Computed values

Formula, Space group, Case, Method, S at carrier concentration 1e+18 cm⁻³ and T = 600 K [uV/K], S at carrier concentration 1e+19 cm⁻³ and T = 600 K [uV/K], S at carrier concentration 1e+20 cm⁻³ and T = 600 K [uV/K], S at carrier concentration 1e+21 cm⁻³ and T = 600 K [uV/K]
Ba4InSbO8, No. 65, free holes, r2SCAN + spin-orbit coupling, 804, 606, 408, 214